Task: estimate the r2SCAN result for AlFeO3 (#38) (remark: not the ground state; doubtful).
Answer: formation energy from the elements -2.32 eV per atom

Q: What does PET-OMat-S (machine-learned potential) give for Co4Fe (#164)?
A: The formation energy from the elements is 0.03 eV per atom.

Q: What does r2SCAN give for Al2HfNd (#164)?
A: The formation energy from the elements is -0.43 eV per atom.

Q: What does r²SCAN0 give for calcite-type iron(III) borate (#167)?
A: The formation energy from the elements is -2.37 eV per atom.